Formula; Symmetry; Method; Result; experimental value
Sr2Ag2SeSF2; P4mm; r2SCAN; "electronic contribution to the dielectric constant 4.89; ε_ionic 12.3; refractive index (RI) 2.21; birefringence 0.248; sub-bandgap reflectance 0.142; electronic polarisability 21.0 Å³ per formula unit"; -
BPS4; I222; HSE06; "electronic contribution to the dielectric constant 4.22; refractive index (RI) 2.05; birefringence 0.486; sub-bandgap reflectance 0.119; electronic polarisability 16.1 Å³ per formula unit"; -
Ho(CH3ON)2(HCO2)3; C2; r2SCAN; "electronic contribution to the dielectric constant 2.56; ε_ionic 3.69; refractive index (RI) 1.60; birefringence 0.043; sub-bandgap reflectance 0.053; electronic polarisability 19.9 Å³ per formula unit"; -
calcium titanium oxide (CaTi4O8); P-1; HSE06; "electronic contribution to the dielectric constant 4.10; refractive index (RI) 2.03; birefringence 0.588; sub-bandgap reflectance 0.115; electronic polarisability 21.0 Å³ per formula unit"; -
calcium manganese iron oxide (Ca2MnFeO5); Pnma; r²SCAN+U and HSE06; "electronic contribution to the dielectric constant 4.35; ε_ionic 9.95; refractive index (RI) 2.09; birefringence 0.032; sub-bandgap reflectance 0.124; electronic polarisability 13.9 Å³ per formula unit"; -
LaCuOS; P4/nmm; HSE06; "electronic contribution to the dielectric constant 5.99; refractive index (RI) 2.45; birefringence 0.164; sub-bandgap reflectance 0.176; electronic polarisability 10.1 Å³ per formula unit"; -
Sr2SnO4; P42/ncm; r2SCAN; "electronic contribution to the dielectric constant 3.64; ε_ionic 10.8; refractive index (RI) 1.91; birefringence 0.004; sub-bandgap reflectance 0.097; electronic polarisability 11.6 Å³ per formula unit"; -
Cd2TeSe; R3m; r²SCAN and r²SCAN+rVV10; "electronic contribution to the dielectric constant 7.20; ε_ionic 3.30; refractive index (RI) 2.68; birefringence 0.002; sub-bandgap reflectance 0.209; electronic polarisability 20.2 Å³ per formula unit"; -
YCuOSe; P4/nmm; r2SCAN; "electronic contribution to the dielectric constant 7.00; ε_ionic 12.0; refractive index (RI) 2.65; birefringence 0.206; sub-bandgap reflectance 0.204; electronic polarisability 10.4 Å³ per formula unit"; -
SrSn(AsO4)2; C2/m; HSE06; "electronic contribution to the dielectric constant 2.95; refractive index (RI) 1.72; birefringence 0.032; sub-bandgap reflectance 0.070; electronic polarisability 16.1 Å³ per formula unit"; -
BaLaAuS3; Cmcm; HSE06; "electronic contribution to the dielectric constant 6.06; refractive index (RI) 2.46; birefringence 0.177; sub-bandgap reflectance 0.178; electronic polarisability 23.0 Å³ per formula unit"; -
nickel chromium oxide (NiCrO4); Cmcm; r²SCAN+U and HSE06; "electronic contribution to the dielectric constant 4.51; ε_ionic 2.93; refractive index (RI) 2.12; birefringence 0.191; sub-bandgap reflectance 0.129; electronic polarisability 8.91 Å³ per formula unit"; -
RhAsTe; P213; HSE06; "electronic contribution to the dielectric constant 19.4; refractive index (RI) 4.41; birefringence 0.000; sub-bandgap reflectance 0.397; electronic polarisability 12.3 Å³ per formula unit"; -
lead cadmium uranium oxide (Pb2CdUO6); P21/c; HSE06; "electronic contribution to the dielectric constant 5.16; refractive index (RI) 2.27; birefringence 0.082; sub-bandgap reflectance 0.151; electronic polarisability 21.4 Å³ per formula unit"; -
Rb-Au compound RbAu; Pm-3m; HSE06; "electronic contribution to the dielectric constant 5.53; refractive index (RI) 2.35; birefringence 0.000; sub-bandgap reflectance 0.163; electronic polarisability 9.88 Å³ per formula unit"; -
tilasite (CaMg(AsO4)F); -; r2SCAN; "electronic contribution to the dielectric constant 2.81; ε_ionic 7.51; refractive index (RI) 1.68; birefringence 0.036; sub-bandgap reflectance 0.064; electronic polarisability 8.73 Å³ per formula unit"; refractive index = 1.66 (tilasite, single crystal, at 589 nm, single listed index)